Simulation summary

With r2SCAN+rVV10, we obtain for the (10-11) face of Cd1 In4 S1 Sb4 [R3m, No. 160] (outermost layer a half layer of In, subsurface Sb and In and, on the other side, outermost layer a half layer of In, subsurface Sb) an avg. surface energy γ$_s$ of 0.66 J m-2 and a mean tensile surface stress averaged over in-plane directions of 0.6 N/m.
Calculations on ZnRh2Se4 [Fd-3m] with HSE06+SOC yield an intrinsic σ/τ at 600 K of 0.00028 ×10¹⁸ per Ω m s and an intrinsic σ/τ at 900 K of 0.019 ×10¹⁸ per Ω m s.
With r2SCAN+U, we obtain for Fe1 Ga1 O5 Sr2 [Cmc2$_1$, No. 36] a root-mean-square displacement of Sr along one axis at 0 K of 0.039 Å, a root-mean-square displacement of Fe along one axis at 0 K of 0.042 Å, a root-mean-square displacement of Ga along one axis at 0 K of 0.038 Å and a root-mean-square displacement of O along one axis at 0 K of 0.058 Å.
With DFT (r2SCAN), we obtain for Ba1 N1 O11 P3 [P2$_1$/c, No. 14] a principal EFG component V$_{zz}$ at the Ba site of -6.32 ×10²¹ V/m², a η$_Q$(Ba) of 0.53, an abs(C$_Q$) for Ba of 36.1 MHz, a Ba NQR frequency ν$_{NQR}$ (highest line) of 18.9 MHz, a principal EFG component V$_{zz}$ at the N site of 1.29 ×10²¹ V/m² and a η$_Q$(N) of 0.34.
Calculations on Bi1 Ca1 In1 Sn1 [Pmmm, No. 47] with r2SCAN+rVV10 yield an average Bader volume of Ca of 14.8 Å^3, an average Bader volume of In of 28.0 Å^3, an average Bader volume of Sn of 31.8 Å^3 and an average Bader volume of Bi of 35.5 Å^3.
With DFT (r2SCAN), we obtain for Cu2 In1 S3 [Cc, No. 9] a B$_0$ of 78 GPa.
With DFT-PBEsol, we obtain for N4 Nb2 Ta1 Ti1 [P3m1, No. 156] a softest optical mode frequency at q = 0 (negative if unstable) of 111.8 cm^-1, a phonon-induced electrical resistivity parallel to the basal plane at 300 K of 25.16 uOhm cm, a phonon-limited resistivity along the c axis at 300 K of 133.5 uOhm cm, an EPC constant λ of 0.253 and an average distance an electron travels between collisions at 300 K of 8.293 nm.
With DFT (r2SCAN), we obtain for Pd9 Sb1 Y2 [P4/mmm, No. 123] an average partial charge on yttrium by Bader partitioning of 1.74 e, an average partial charge on palladium by Bader partitioning of -0.46 e and an average partial charge on antimony by Bader partitioning of 0.67 e.
With DFT (r2SCAN), we obtain for Al1 Ga2 Zr5 [I4/mcm, No. 140] a local magnetic moment on Ga of -0.04 μ_B and a local magnetic moment on Al of -0.05 μ_B.
With HSE06+SOC, we obtain for electron transport in dipotassium rhodizonate (KC$_3$O$_3$) a maximum PF/τ at 300 K of 8.8 ×10¹⁰ W/(m K² s), a maximum PF/τ at 600 K of 11 ×10¹⁰ W/(m K² s) and a maximum PF/τ at 900 K of 11 ×10¹⁰ W/(m K² s).
With DFT (r2SCAN), we obtain for B5 Mg1 O10 Y1 [P2$_1$/c, No. 14] a convex hull distance ΔE$_{hull}$ of 0.0 meV/atom, an atomisation energy per atom of 6.74 eV per atom and a mass per unit volume of 3.60 g/cm^3.
With r2SCAN+SOC, we obtain for electron transport in barium yttrium tantalate [I4/m, No. 87] a maximum PF/τ at 300 K of 21 ×10¹⁰ W/(m K² s), a maximum PF/τ at 600 K of 56 ×10¹⁰ W/(m K² s) and a maximum PF/τ at 900 K of 89 ×10¹⁰ W/(m K² s).